DFT results

Y-Ir-Sn compound Y<sub>2</sub>IrSn<sub>2</sub> [C2/m] by r2SCAN meta-GGA => Drude plasma energy ħΩ_p 2.83 eV, v<sub>F</sub>,rms 4.10 ×10⁵ m/s, product of resistivity and mean free path 27.3 ×10⁻¹⁶ Ω m², smallest intraband plasma frequency 2.27 eV, maximum plasma frequency 3.47 eV, product of bulk resistivity and mean free path (ρ<sub>0λ</sub>) along the optimal axis 20.0 ×10⁻¹⁶ Ω m²
Sn2PTe [R-3m] by r²SCAN+rVV10 => absorption cross section per particle volume (C<sub>abs</sub>/V) for a small sphere immersed in water, 400 to 700 nm 8.2 μm²/μm³, absorption cross section per particle volume (C<sub>abs</sub>/V) for a small sphere immersed in water, 700 to 1350 nm 3.8 μm²/μm³
RuWO4 [P-421m], 2 + 2 superlattice by SCAN => atomic volume 10.8 A^3/atom
MnCaTeO<sub>6</sub> [P-31c] by r²SCAN+U => magnitude of e²qQ/h at the Mn site 6.33 MHz, highest zero-field quadrupole resonance frequency of the Mn nuclei 1.90 MHz, electric field gradient (EFG) V<sub>zz</sub> at tellurium nuclei 3.79 ×10²¹ V/m², electric field gradient asymmetry η at the tellurium nucleus 0.02, electric field gradient (EFG) V<sub>zz</sub> at oxygen nuclei -9.48 ×10²¹ V/m², electric field gradient asymmetry η at the oxygen nucleus 0.91
V-W-Cr compound V<sub>4</sub>W<sub>5</sub>Cr [P4/mmm] by r2SCAN meta-GGA => reflectivity at 450 nm 55 %, reflectivity at 550 nm 56 %, reflectivity at 633 nm 57 %, reflectivity at 650 nm 57 %
ErOI [P4/nmm] by r²SCAN+rVV10 => atomic volume 23.0 A^3/atom
HfSe2 [R-3m], electrons by HSE06+SOC => thermoelectric power (TEP) at 900 K with doping of 1e+18 per cubic centimetre -435 μV/K, thermoelectric power (TEP) at 900 K with doping of 1e+19 per cubic centimetre -473 μV/K, thermoelectric power (TEP) at 900 K with doping of 1e+20 per cubic centimetre -283 μV/K, thermoelectric power (TEP) at 900 K with doping of 1e+21 per cubic centimetre -117 μV/K
lithium zinc chloride (LiZnCl<sub>3</sub>) [C2/m], two-dimensional structure, 2 layers by r²SCAN+D3(BJ) => cleavage energy E<sub>cl</sub> 0.22 J/m²